Task: estimate the HISS result for RhNiTa (C2) (remark: doubtful).
Answer: unit cell volume (Z = 2) 82.96 Å³ and volume per atom 13.83 Å³

Q: What does DFT-r2SCAN give for Ir₉W₂Ti (P4/mmm)?
A: The unit cell volume is 173.2 Å³ and the number of atoms in the cell is 12.

Task: estimate the PET-OMAD-S (machine-learned potential) result for ZrHfO₄ (P2₁/c).
Answer: unit cell volume 150.4 Å³, number of atoms in the cell 12 and volume per atom 12.53 Å³

Q: What does DFT-PBEsol give for AuPtLa₂ (Amm2)?
A: The unit cell volume is 203.1 Å³ and the number of formula units Z is 2.

Task: estimate the optB88-vdW result for RhMoTiTa (P4mm).
Answer: volume of the conventional unit cell 63.65 Å³ and number of atoms in the cell 4

Task: estimate the GFN1-xTB (tight binding) result for CuAu-ordered InGaP2 (P-4m2).
Answer: volume of the conventional unit cell 96.24 Å³ and number of formula units Z 1

Q: What does DFT-PBE give for NbRbF₃ (Pm3̄m)?
A: The cell volume V (Z = 1) is 83.28 Å³ and the volume per atom is 16.66 Å³.

Q: What does DFT-r2SCAN give for hexagonal AlYO₃ (P6₃/mmc)?
A: The unit cell volume is 117.5 Å³, the number of atoms in the cell is 10 and the volume per atom is 11.75 Å³.

Task: estimate the SevenNet-0 (machine-learned potential) result for rock-salt ZnS.
Answer: cell volume V (Z = 4) 133.5 Å³

Q: What does PET-MAD-S 1.6 (machine-learned potential) give for AlGa3N4 (Cm)?
A: The unit cell volume is 178.1 Å³ and the number of atoms in the cell is 16.

Task: estimate the PET-MAD-S 1.6 (machine-learned potential) result for Zr2TiCu (P4/mmm) (remark: doubtful: it relaxed to a cell whose proportions differ from the given one's by over 8%).
Answer: volume of the unit cell 75.46 Å³ and number of atoms in the cell 4

Q: What does DFT-HSE06 give for YLaAl4 (F-43m)?
A: The unit cell volume (24 atoms) is 514.8 Å³.

Q: What does DFT (LDA) give for Sb₇Te (P3m1)?
A: The cell volume is 241.0 Å³ and the number of formula units Z is 1.

Q: What does PET-OMat-S (machine-learned potential) give for Nb₂S (C2/m)?
A: The volume of the conventional unit cell (Z = 8) is 428.8 Å³.

Task: estimate the MACE-MPA-0 (machine-learned potential) result for Pd₅Ru (C2/m).
Answer: unit-cell volume 180.8 Å³ and number of formula units Z 2

Task: estimate the r2SCAN+rVV10 result for C₆H₉NO₃ (Pca2₁).
Answer: unit cell volume 653.6 Å³ and number of atoms in the cell 76